{"compound": "orthorhombic SrCeAgSe2S", "space_group": "No. 63", "method": "r2SCAN+rVV10", "magnetic moment [μB per formula unit]": 0.00}